Calculated properties

crystal; symmetry; method; unit cell volume (16 atoms) [Å³]
Mg6InAl; Amm2; DFT-LDA; 332.2